| Crystal | Symmetry | Theory | Result |
|---|---|---|---|
| hexagonal Sr3Co(CN)3 | P6_3/m, #176 | r²SCAN | electron density of states mass 0.95 m_e; effective density of conduction states at 300 K 2.3e+19 per cm³; distance to the next conduction band 0.65 eV; hole mass 3.9 m_e; hole density of states mass 11 m_e; effective density of valence states at 300 K 9.5e+20 per cm³ |
| orthorhombic NaBeB3O6 | Pna2_1, #33 | r²SCAN | electron density of states mass 0.61 m_e; effective density of conduction states at 300 K 1.2e+19 per cm³; distance to the next conduction band 0.61 eV; hole mass 11 m_e; hole density of states mass 16 m_e; effective density of valence states at 300 K 1.6e+21 per cm³ |
| triclinic BaSrGdNbO6 | P-1, #2 | r²SCAN | electron density of states mass 0.81 m_e; effective density of conduction states at 300 K 1.8e+19 per cm³; distance to the next conduction band of its spin 0.05 eV; distance to the conduction bottom of the other spin 0.16 eV; hole mass 2.6 m_e; hole density of states mass 2.5 m_e |
| monoclinic Li2FeGaO4 | P2/m, #10 | r2SCAN+U | electron density of states mass 6.7 m_e; effective density of conduction states at 300 K 4.4e+20 per cm³; distance to the next conduction band of its spin 0.59 eV; hole mass 2.1 m_e; hole density of states mass 7.8 m_e; effective density of valence states at 300 K 5.5e+20 per cm³ |